First-principles data

r2SCAN with the gap of VASP's G0W0 from r2SCAN, with independent particles run on TaFeSr2O6 (No. 14), gap: G0W0, wavelength: 248, period: 100, width: 30, height: 150 finished: Re(ñ) of the film at 248 nm = 2.51, 248 nm k value of the film = 1.15